γ-Si3N4 (Fd-3m), interstitial Si, in the growth that favours it most | r2SCAN with HSE06 band edges | defect formation energy at the valence band maximum (q = -2): 19.95 eV
skutterudite CoAs3, substitutional S on the As site (S(As)), in the growth that favours it most | r2SCAN with HSE06 band edges (remark: further charges may be stable) | defect formation energy at the valence band maximum (q = +1): 0.68 eV | defect formation energy at the valence band maximum (q = 0): 1.27 eV
SiO2 (Cc), Al on Si's site, site 4a at 0 0.13 0, in the growth that favours it most | r2SCAN with HSE06 band edges (remark: further charges may be stable) | defect formation energy at the valence band maximum (q = 0): 1.60 eV | defect formation energy at the valence band maximum (q = -1): 4.38 eV
KSrF3 (Pmmn), F vacancy, site 2b at 0.25 0.75 0.09, in the growth that favours it most | r2SCAN with HSE06 band edges (remark: By its imaginary polar vibration the perfect crystal would distort at 0 K, and these numbers are for the undistorted form) | defect formation energy at the valence band maximum (q = +1): -6.21 eV | defect formation energy at the valence band maximum (q = 0): 0.66 eV | defect formation energy at the valence band maximum (q = -1): 8.62 eV
ordered Mg0.5Zn0.5O (P3m1), substitutional N on the O site (N(O)), site 1a at 0 0 0.61, in the growth that favours it most | r2SCAN with HSE06 band edges | defect formation energy at the valence band maximum (q = +1): 1.71 eV | defect formation energy at the valence band maximum (q = 0): 2.62 eV | defect formation energy at the valence band maximum (q = -1): 4.75 eV
Ag2InAlSe4 (I-4), Si on Al's site, in the growth that favours it most | r2SCAN+rVV10 with HSE06 band edges | defect formation energy at the valence band maximum (q = +1): -0.33 eV | defect formation energy at the valence band maximum (q = 0): 1.25 eV | defect formation energy at the valence band maximum (q = -1): 3.47 eV
CaAl2Te4 (P4/nbm), substitutional Si on the Al site (Si(Al)), site 2c at 0.75 0.25 0, in the growth that favours it most | r2SCAN+rVV10 with HSE06 band edges | defect formation energy at the valence band maximum (q = +1): -0.51 eV
LiGaSi2O6 clinopyroxene (C2/c), antisite Ga on the Li sublattice (Ga(Li)), in the growth that favours it most | r2SCAN with HSE06 band edges (remark: further charges may be stable; The perfect crystal gains by a distortion that a defect or a carrier set off in another calculation, so it is probably unstable at 0 K, and these numbers are for the undistorted form) | defect formation energy at the valence band maximum (q = +2): -5.50 eV | defect formation energy at the valence band maximum (q = +1): -1.77 eV | defect formation energy at the valence band maximum (q = 0): 2.46 eV
BaCuSF (P4/nmm), substitutional Mn on the Cu site (Mn(Cu)), in the growth that favours it most | r2SCAN with HSE06 band edges | defect formation energy at the valence band maximum (q = 0): 1.76 eV | defect formation energy at the valence band maximum (q = -1): 4.21 eV | defect formation energy at the valence band maximum (q = -2): 7.24 eV
MgZnSe2 (P3m1), Al on Zn's site, in the growth that favours it most | r2SCAN+rVV10 with HSE06 band edges | defect formation energy at the valence band maximum (q = +1): -1.81 eV | defect formation energy at the valence band maximum (q = 0): 0.93 eV
AgZnPS4 (Pna21), interstitial Ag (Ag(i)), in the growth that favours it most | r2SCAN with HSE06 band edges | defect formation energy at the valence band maximum (q = +1): -0.66 eV | defect formation energy at the valence band maximum (q = -1): 4.86 eV | defect formation energy at the valence band maximum (q = -2): 8.29 eV | defect formation energy at the valence band maximum (q = -3): 11.48 eV
C18H12Lu2O14 (P-1), O vacancy, site 2i at 0.36 0.55 0.33, in equilibrium with the phases into which the crystal would decompose | r2SCAN+rVV10 with HSE06 band edges | defect formation energy at the valence band maximum (q = +2): -1.56 eV | defect formation energy at the valence band maximum (q = 0): 1.83 eV | defect formation energy at the valence band maximum (q = -1): 6.33 eV
MgSeO4 (Cmcm), substitutional Er on the Mg site (Er(Mg)), in equilibrium with the phases into which the crystal would decompose | r2SCAN with HSE06 band edges | defect formation energy at the valence band maximum (q = +1): -1.54 eV | defect formation energy at the valence band maximum (q = -1): 6.23 eV
Rb2Mg5As4 (Cmcm), As monovacancy (V(As)), site 8f at 0 0.27 0.1, in the growth that favours it most | r2SCAN+rVV10 with HSE06 band edges | defect formation energy at the valence band maximum (q = +3): 0.00 eV | defect formation energy at the valence band maximum (q = +2): -0.09 eV | defect formation energy at the valence band maximum (q = +1): 0.32 eV | defect formation energy at the valence band maximum (q = 0): 2.07 eV | defect formation energy at the valence band maximum (q = -1): 4.39 eV | defect formation energy at the valence band maximum (q = -2): 7.01 eV
NaPO3 (P-1), substitutional Ca on the Na site (Ca(Na)), site 2i at 0.42 0.74 0.7, in the growth that favours it most | r2SCAN with HSE06 band edges (remark: further charges may be stable) | defect formation energy at the valence band maximum (q = +1): -3.18 eV | defect formation energy at the valence band maximum (q = -1): 6.52 eV
Au2O(SeO3)2 (Pba2), substitutional Cl on the O site (Cl(O)), site 2a at 0 0 0.69, in equilibrium with the phases into which the crystal would decompose | r2SCAN+rVV10 with HSE06 band edges | defect formation energy at the valence band maximum (q = +1): -0.47 eV | defect formation energy at the valence band maximum (q = 0): 1.43 eV | defect formation energy at the valence band maximum (q = -1): 3.83 eV | defect formation energy at the valence band maximum (q = -2): 7.43 eV